## ZrFe2B2 [I4/mmm]
r²SCAN results
field gradient Vzz (Zr): -2.42 ×10²¹ V/m²
field gradient's asymmetry (Zr): 0.00
quadrupole coupling size (Zr): 10.3 MHz
highest NQR line (Zr): 3.09 MHz
field gradient Vzz (Fe): -0.42 ×10²¹ V/m²
field gradient's asymmetry (Fe): 0.00

## LaNi2Ir [R-3m]
r²SCAN results
field gradient Vzz (La): -12.7 ×10²¹ V/m²
field gradient's asymmetry (La): 0.00
quadrupole coupling size (La): 63.1 MHz
highest NQR line (La): 13.5 MHz
field gradient Vzz (Ni): -0.58 ×10²¹ V/m²
field gradient's asymmetry (Ni): 0.00

## BaSrPdPt [Amm2]
r²SCAN results
field gradient Vzz (Ba): 1.81 ×10²¹ V/m²
field gradient's asymmetry (Ba): 0.22
quadrupole coupling size (Ba): 10.3 MHz
highest NQR line (Ba): 5.20 MHz
field gradient Vzz (Sr): -3.95 ×10²¹ V/m²

## C10H13IO5S [P-1]
r²SCAN+rVV10 results
field gradient Vzz (S): -19.8 ×10²¹ V/m²
field gradient's asymmetry (S): 0.35
quadrupole coupling size (S): 33.2 MHz
highest NQR line (S): 17.0 MHz
field gradient Vzz (I): -54.9 ×10²¹ V/m²
field gradient's asymmetry (I): 0.11

## TlAlV2O8 [C2/m]
r²SCAN results
field gradient Vzz (V): 1.43 ×10²¹ V/m²
field gradient's asymmetry (V): 0.73
quadrupole coupling size (V): 1.80 MHz
highest NQR line (V): 0.364 MHz

## Sr2BN2H [Pnma]
r²SCAN results
field gradient Vzz (B): -3.45 ×10²¹ V/m²
field gradient's asymmetry (B): 0.01
quadrupole coupling size (B): 3.38 MHz
highest NQR line (B): 1.69 MHz
field gradient Vzz (H): 0.055 ×10²¹ V/m²
field gradient's asymmetry (H): 0.77

## TiTaVIr [Pmmm]
r²SCAN results
field gradient Vzz (V): -3.71 ×10²¹ V/m²
field gradient's asymmetry (V): 0.59
quadrupole coupling size (V): 4.67 MHz
highest NQR line (V): 0.964 MHz

## Sc4Mg3Co2 [P2/m]
r²SCAN results
field gradient Vzz (Co): 3.01 ×10²¹ V/m²
field gradient's asymmetry (Co): 0.97
quadrupole coupling size (Co): 30.6 MHz
highest NQR line (Co): 5.89 MHz

## La3Ni2In3 [C2/m]
r²SCAN results
field gradient Vzz (Ni): 9.51 ×10²¹ V/m²
field gradient's asymmetry (Ni): 0.24
quadrupole coupling size (Ni): 37.2 MHz
highest NQR line (Ni): 18.8 MHz

## Cs3Bi(AsO4)2 [P-3m1]
r²SCAN results
field gradient Vzz (Bi): 12.9 ×10²¹ V/m²
field gradient's asymmetry (Bi): 0.00
quadrupole coupling size (Bi): 132 MHz
highest NQR line (Bi): 22.0 MHz
field gradient Vzz (As): -6.10 ×10²¹ V/m²
field gradient's asymmetry (As): 0.00

## chalcopyrite MgSnAs2
r²SCAN+rVV10 results
field gradient Vzz (Mg): 0.31 ×10²¹ V/m²
field gradient's asymmetry (Mg): 0.00
quadrupole coupling size (Mg): 1.50 MHz
highest NQR line (Mg): 0.450 MHz
field gradient Vzz (Sn): 0.38 ×10²¹ V/m²
field gradient's asymmetry (Sn): 0.00

## CaZnOSe [Cmc21]
r²SCAN results
field gradient Vzz (Se): -9.26 ×10²¹ V/m²
field gradient's asymmetry (Se): 0.21

## Ca3Au4Sn4 [Immm]
r²SCAN results
field gradient Vzz (Sn): 5.14 ×10²¹ V/m²
field gradient's asymmetry (Sn): 0.54

## La2CuScTe5 [Cmc21]
r²SCAN+rVV10 results
field gradient Vzz (Cu): 2.71 ×10²¹ V/m²
field gradient's asymmetry (Cu): 0.05
quadrupole coupling size (Cu): 14.4 MHz
highest NQR line (Cu): 7.20 MHz
field gradient Vzz (Sc): -1.52 ×10²¹ V/m²
field gradient's asymmetry (Sc): 0.32

## Sr3BiTe4 [I4/mmm]
r²SCAN+rVV10 results
field gradient Vzz (Bi): 89.4 ×10²¹ V/m²
field gradient's asymmetry (Bi): 0.00
quadrupole coupling size (Bi): 913 MHz
highest NQR line (Bi): 152 MHz

## CsBaPO4 [Pnma]
r²SCAN results
field gradient Vzz (Cs): 4.74 ×10²¹ V/m²
field gradient's asymmetry (Cs): 0.49
quadrupole coupling size (Cs): 0.393 MHz
highest NQR line (Cs): 0.082 MHz
field gradient Vzz (Ba): -9.91 ×10²¹ V/m²
field gradient's asymmetry (Ba): 0.42

## AgCdInSe3 [Cm]
r²SCAN+rVV10 results
field gradient Vzz (Ag): 2.81 ×10²¹ V/m²
field gradient's asymmetry (Ag): 0.01
field gradient Vzz (Cd): 2.99 ×10²¹ V/m²
field gradient's asymmetry (Cd): 0.95
field gradient Vzz (In): -6.40 ×10²¹ V/m²
field gradient's asymmetry (In): 0.32

## CaSn5Se6 [C2/m]
r²SCAN+rVV10 results
field gradient Vzz (Ca): 0.32 ×10²¹ V/m²
field gradient's asymmetry (Ca): 0.12
quadrupole coupling size (Ca): 0.312 MHz
highest NQR line (Ca): 0.067 MHz

## Na2Pt(OH)6 [P-3]
r²SCAN+rVV10 results
field gradient Vzz (Na): 0.76 ×10²¹ V/m²
field gradient's asymmetry (Na): 0.00
quadrupole coupling size (Na): 1.91 MHz
highest NQR line (Na): 0.956 MHz
field gradient Vzz (O): -12.9 ×10²¹ V/m²
field gradient's asymmetry (O): 0.74

## La4NiAl3O12 [I4/mmm]
r²SCAN+U results
field gradient Vzz (La): 1.03 ×10²¹ V/m²
field gradient's asymmetry (La): 0.22
quadrupole coupling size (La): 5.11 MHz
highest NQR line (La): 1.09 MHz
field gradient Vzz (Ni): 11.7 ×10²¹ V/m²
field gradient's asymmetry (Ni): 0.00

## PtSiSb [Pbca]
r²SCAN results
field gradient Vzz (Si): -5.18 ×10²¹ V/m²
field gradient's asymmetry (Si): 0.82
field gradient Vzz (Sb): -11.8 ×10²¹ V/m²
field gradient's asymmetry (Sb): 0.47
quadrupole coupling size (Sb): 155 MHz
highest NQR line (Sb): 44.8 MHz

## C10H5ClF2N2OS [P-1]
r²SCAN+rVV10 results
field gradient Vzz (O): -14.4 ×10²¹ V/m²
field gradient's asymmetry (O): 0.15
quadrupole coupling size (O): 8.94 MHz
highest NQR line (O): 2.67 MHz
field gradient Vzz (S): 17.5 ×10²¹ V/m²
field gradient's asymmetry (S): 0.73

## Cr2PSe6 [P-31m]
r²SCAN+rVV10 results
field gradient Vzz (Se): 22.3 ×10²¹ V/m²
field gradient's asymmetry (Se): 0.05

## BaTh(PO4)2 [C2]
r²SCAN results
field gradient Vzz (Ba): -10.7 ×10²¹ V/m²
field gradient's asymmetry (Ba): 0.01
quadrupole coupling size (Ba): 61.3 MHz
highest NQR line (Ba): 30.7 MHz
field gradient Vzz (Th): -42.1 ×10²¹ V/m²
field gradient's asymmetry (Th): 0.11